Simulation summary

Crystal  Space group  Case  Method  Result
Li2CN2  I4/mmm  holes  r2SCAN + SOC  Seebeck coefficient at 600 K (doping 1e+18 per cm³) 716 μV/K; Seebeck coefficient at 600 K (doping 1e+19 per cm³) 518 μV/K; Seebeck coefficient at 600 K (doping 1e+20 per cm³) 322 μV/K; Seebeck coefficient at 600 K (doping 1e+21 per cm³) 142 μV/K
C15H13ClN2O3  P-1  -  r2SCAN+rVV10  energy above hull 282 meV/atom; cohesive energy 5.04 eV/atom; density 1.55 g/cm³
SrRh2Zn2  I4/mmm  -  r²SCAN  plasma frequency 3.94 eV; rms Fermi velocity 5.16 ×10⁵ m/s; resistivity times mean free path 17.4 ×10⁻¹⁶ Ω m²; lowest plasma frequency 3.32 eV; highest plasma frequency 4.95 eV; resistivity times mean free path along best axis 10.5 ×10⁻¹⁶ Ω m²
La2MgSiO6  R-3  temp. 300 K  r²SCAN  frequency below which heat is carried in 100 nm grains (50%) 137 cm-1; frequency below which heat is carried in 100 nm grains (90%) 505 cm-1
Sr7Mn4O15  P21/c  at 300 K  r2SCAN+U  lattice thermal conductivity (a) 1.6 W/(m K); lattice thermal conductivity (b) 1.7 W/(m K); lattice thermal conductivity (c) 1.8 W/(m K)
LaSiNbO6  P-31c  -  HSE06  volume 12.5 Å³/atom
Rb3TaCl7  P4/mbm  -  r2SCAN+rVV10  formation energy -2.00 eV/atom
BeCdGe2P4  I-4  -  r²SCAN  bulk modulus 82 GPa
β-MgMoO4  C2/m  interstitial Mg  DD-RSH-CAM  transition level above valence band (+2/+1) 4.35 eV; transition level below conduction band (+2/+1) 2.84 eV
SrMnSn  P4/nmm  -  r2SCAN + SOC  magnetic anisotropy constant 0.53 MJ/m³; magnetic anisotropy energy 0.28 meV per magnetic atom
Au2Al2S3Se  C2  using the Ag2Al2S3Se cell parameters  HSE06  calculated band gap 2.71 eV
NiRh4Zn2Ge  P4/mmm  -  r²SCAN  log moment slope with log volume 0.76; hydrostatic bulk modulus 212 GPa